Calculated properties

SrSbH (space group P2₁/m) was studied in r²SCAN+rVV10, where its density equals 4.55 g/cm³, its cohesive energy equals 3.04 eV/atom and its states at Fermi level equals 0.132 per eV per atom. Re₅Co₃H (space group P3m1) was studied in r2SCAN, where its density equals 17.13 g/cm³, its energy above competing phases equals 128 meV/atom, its cohesive energy equals 5.90 eV/atom and its states at Fermi level equals 0.66 per eV per atom. Within r²SCAN+D4, YTiSi (space group P4/nmm) is found to have a density of 4.44 g/cm³, an energy above competing phases of -30 meV/atom and a states at Fermi level of 0.40 per eV per atom. KAuHg₂H₂ (space group Immm) was studied in r²SCAN+rVV10, where its density equals 8.11 g/cm³, its energy above competing phases equals 51 meV/atom and its cohesive energy equals 1.96 eV/atom. Lu₄HfTl₃ (space group I4/mcm) was studied in r2SCAN, where its density equals 12.26 g/cm³, its energy above competing phases equals 15 meV/atom, its cohesive energy equals 4.04 eV/atom and its states at Fermi level equals 0.56 per eV per atom. Within r2SCAN, K₄Cu₃F₈ (space group I4/mmm) is found to have a density of 3.31 g/cm³, an energy above competing phases of 103 meV/atom and a cohesive energy of 3.76 eV/atom. Within r²SCAN+D4, Y2O2(CN2) (space group P-3m1) is found to have a density of 4.29 g/cm³ and an energy above competing phases of -66 meV/atom. CdNi₄Mn₇F₂₄ (space group P312) was studied in r²SCAN+U, where its density equals 4.42 g/cm³ and its energy above competing phases equals 29 meV/atom. Within r2SCAN, Cs₂CuF₆ (space group I4/mmm) is found to have a density of 4.14 g/cm³ and a cohesive energy of 3.39 eV/atom. Within r2SCAN, protactinium monoxide (space group Fm-3m) is found to have a density of 13.78 g/cm³, an energy above competing phases of 309 meV/atom, a cohesive energy of 7.17 eV/atom and a states at Fermi level of 1.80 per eV per atom. In the lab, PaO (Fm-3m) shows a density of 13.439 g/cm³ (fcc). Within r²SCAN+rVV10, ordered K₀.₂Na₀.₈Cl (space group I4/mmm) is found to have a density of 2.16 g/cm³, an energy above competing phases of 32 meV/atom and a cohesive energy of 3.34 eV/atom. La₄Bi₄O₃S₈F (space group I-42m) was studied in r²SCAN+rVV10, where its density equals 6.41 g/cm³, its energy above competing phases equals 3 meV/atom, its cohesive energy equals 5.10 eV/atom and its states at Fermi level equals 0.19 per eV per atom. Mg₅Sn₃ (space group P4/nmm) was studied in r2SCAN, where its density equals 3.92 g/cm³, its energy above competing phases equals 56 meV/atom, its cohesive energy equals 2.48 eV/atom and its states at Fermi level equals 0.21 per eV per atom. Within r2SCAN, PmErIn2Te4 (space group R-3m) is found to have a density of 6.35 g/cm³, an energy above competing phases of 24 meV/atom and a states at Fermi level of 0.02 per eV per atom. Within r2SCAN, NaNi3ScO5 (space group P2/m) is found to have a density of 5.39 g/cm³, an energy above competing phases of 31 meV/atom and a cohesive energy of 5.24 eV/atom. NaLaS2 (space group I41/amd) was studied in r²SCAN+rVV10, where its density equals 3.73 g/cm³, its energy above competing phases equals -42 meV/atom and its cohesive energy equals 5.01 eV/atom.